r²SCAN+rVV10 predicts that SrCuSn2Se4 (Cmcm) has a ⟨V_Bader⟩(Sr) of 20.0 Å³, a ⟨V_Bader⟩(Cu) of 14.2 Å³, a ⟨V_Bader⟩(Sn) of 21.2 Å³ and a ⟨V_Bader⟩(Se) of 31.1 Å³.

r²SCAN predicts that Mg2Cd2Zn3S7 (Cm) has a ΔEf of -1.11 eV/atom.

r²SCAN gives the chalcopyrite CuBSe2(110) surface (Se-terminated, with CuB beneath, from the bulk band edges) a surface EA of 3.17 eV.

optPBE-vdW gives the Ca2BiS(11-20) surface (R-3m) (film 8.0 angstroms in thickness) (remark: doubtful) an electronic DOS in a window of about ±0.2 eV centered on the Fermi energy of 0.351 states/eV per atom.

r²SCAN gives LaCuZnSi2 (I-4m2) a Si-site Vzz of 2.58 ×10²¹ V/m² and an electric field gradient asymmetry η at the silicon nucleus of 0.43.

r²SCAN gives La2MgO4 (P4_2/ncm) a shear modulus μ of 70 GPa and a Young's modulus (Y) of 177 GPa.

r²SCAN predicts that ScTiCoRh (P4mm) has a plasma frequency of 3.24 eV, a square root of the mean-square Fermi velocity of 3.72 ×10⁵ m/s, a product of resistivity and mean free path of 18.5 ×10⁻¹⁶ Ω m², a lowest free-carrier plasma energy of 3.11 eV, a maximum Drude plasma frequency of 3.51 eV and a best-axis ρλ of 17.4 ×10⁻¹⁶ Ω m².

r²SCAN predicts that Zr5Si3Sb (P6_3/mcm) has a Si-site Vzz of 1.87 ×10²¹ V/m², an electric field gradient asymmetry η at the silicon nucleus of 0.43, a Sb-site Vzz of 27.4 ×10²¹ V/m², an electric field gradient asymmetry η at the antimony nucleus of 0.00, an absolute value of the nuclear quadrupole coupling constant of antimony of 360 MHz and a highest nuclear quadrupole resonance frequency of antimony of 108 MHz.

r²SCAN+rVV10 shifted to the HSE06 gap predicts that K3Nb2S11 (C2/c) has a calculated absorption onset energy minus bandgap of 0.04 eV, a photon energy at which the direct absorption coefficient reaches 10 μm⁻¹ of 2.87 eV, an α at 589 nm (direct transitions only) of 0.00 per μm and a η_max of an ideal 0.5 μm thick solar cell (direct transitions only) of 14.9 %.

r²SCAN predicts that ordered ZnS0.5Te0.5 (I-42d) has a harmonic mean of the directional hole effective masses of 0.359 m₀.

r²SCAN predicts that tetradymite-type Sb2Te2Se has a ΔEf of -0.20 eV/atom.

SOGGA11 gives AgCuScAlS4 (I-4) an electron effective mass m* of 1.21 m₀.

HSE predicts that interstitial Mo (Mo_i) diffusion in ZnTe (net charge 0) (remark: The search reached its limit of time before it had tried every likely hop, so a lower path is likelier than usual; At the highest saddle the closed shell isn't the lowest electronic state; If the spin changes on the way, to 4 unpaired electrons, the barrier in r2SCAN could be as low as 0.58 eV; If the spin changes on the way, to 4 unpaired electrons, the barrier in HSE06 could be as low as 0.59 eV; If the spin changes on the way, to 2 unpaired electrons, the barrier in r2SCAN in the smaller cell could be as low as 1.16 eV) has a migration barrier in all three dimensions of 2.03 eV.

r²SCAN+rVV10 with HSE06 band edges predicts that a vacant H site (Va_H) in C10H12La2O16 (P2_1/c) (defect on 4e at 0.3, 0.72, 0.01, at the chemical potentials of the phases the host would decompose to) has an E_f(q = +1, EF = E_VBM) of -0.35 eV, an E_f(q = 0, EF = E_VBM) of 1.14 eV and an E_f(q = -1, EF = E_VBM) of 4.83 eV.

r²SCAN predicts that Mn3Rh4PdAgIn3 (I-4m2) has a shear modulus μ of 60 GPa and a Young's modulus (Y) of 158 GPa.

r²SCAN gives a complex of Be substituting for Ga and a vacant Ga site (Be_Ga–Va_Ga) in β-Ga2O3 (C2/m) (remark: Be_Ga–v_Ga(-4) may not be converged; Be_Ga–v_Ga can rearrange into a lower defect) a transition level (3−/4−) above Ev of 1.72 eV.

r²SCAN+U predicts that AgNi(SO4)2 (P-1) (at T = 300 K) has a median phonon group velocity (heat-carrying modes, minimum-κ direction) of 1.1 km/s.

r²SCAN gives RhPt4Cu7 (P-3m1) a spin polarization ratio at the Fermi level of -19 %.

PET-OMat-S (machine-learned potential) gives Ta2NbV3Mn6 (Cmmm) a cell volume per atom of 13.2 A^3/atom.

r²SCAN gives interstitial H (H_i) in UNiAs2 (P4/nmm) a binding energy of a single interstitial H atom of -0.72 eV, a volume change on inserting one H atom of 4.8 Å³ and a Δμ_tot of the cell upon incorporation of a single H atom of 0.20 μ_B.

r²SCAN shifted to the HSE06 gap gives Cs2SiH4F2 (C2/m) a principal index of refraction at λ = 589 nm with vibration direction 42° from c of 1.62, a n(589 nm) at 39° from the a axis of 1.70 and an index of refraction for b-polarized light (589 nm) of 1.72.

r²SCAN predicts that Sc5Ni4Ga (P4/mmm) has a Ga 4p orbital occupancy per atom of 2.5 and a Ga 4p-band center vs. EF (occupied states) of -2.51 eV.

r²SCAN+U gives Fe3O2F4 (Pm) a distance to the convex hull of 40 meV/atom and a mass density of 4.46 g/cm3.

r²SCAN predicts that a random alloy of Sr0.886Ba0.114O2 (I4/mmm) (remark: The cell didn't keep the structure that is given, since the atoms of one kind of site moved 0.15 Å together, so its values are those of a distorted form) has a ΔEf of -2.09 eV/atom.